First-principles data

r2SCAN+rVV10 with HSE06 band edges run on ordered CdSe0.5S0.5 (space group P3m1), In_Cd, site 1b at 1/3 2/3 0.48, in the growth that favours it most finished: E_form (E_F at midgap) = -0.51 eV
r2SCAN with HSE06 band edges run on tetragonal lanthanum oxyfluoride (space group P4/nmm), La_i, in the growth that favours it most (remark: further charges may be stable) finished: E_form (E_F at midgap) = 1.86 eV
r2SCAN with HSE06 band edges run on K3ErSi3O8(OH)2 (space group Pnma), interstitial Si, in the growth that favours it most (remark: further charges may be stable) finished: E_form (E_F at midgap) = 7.46 eV
r2SCAN with HSE06 band edges run on C (space group Fd-3m), I on C's site, in the growth that favours it most finished: E_form (E_F at midgap) = 24.46 eV
r2SCAN with HSE06 band edges run on As3LaZn3 (space group Pnma), Vac_Zn, site 4c at 0.43 0.25 0.96, in the growth that favours it most finished: E_form (E_F at midgap) = 0.68 eV
r2SCAN with HSE06 band edges run on Mg2O3Zn (space group Cmc21), H_i, in the growth that favours it most finished: E_form (E_F at midgap) = 0.91 eV
r2SCAN+rVV10 with HSE06 band edges run on Ga2TeSe2 (space group I41md), Ga vacancy, in the growth that favours it most finished: E_form (E_F at midgap) = 1.39 eV
r2SCAN with HSE06 band edges run on FMoO4Tm (space group C2/m), F_O, site 4i at 0.26 0 0.45, in the growth that favours it most (remark: further charges may be stable) finished: E_form (E_F at midgap) = 0.55 eV
r2SCAN with HSE06 band edges run on BaZnAsF (space group P4/nmm), As vacancy, in the growth that favours it most finished: E_form (E_F at midgap) = 1.35 eV
r2SCAN with HSE06 band edges run on CaMg3GeN4 (space group Cm), Li on Ca's site, in equilibrium with the phases into which the crystal would decompose (remark: further charges may be stable) finished: E_form (E_F at midgap) = 1.69 eV
r2SCAN with HSE06 band edges run on BiO6SbSn (space group P312), Vac_Bi, in the growth that favours it most finished: E_form (E_F at midgap) = 2.91 eV
r2SCAN with HSE06 band edges run on Li4P2Sr (space group R-3m), Sr_Li, site 6c at 0 0 0.43, in the growth that favours it most finished: E_form (E_F at midgap) = 0.88 eV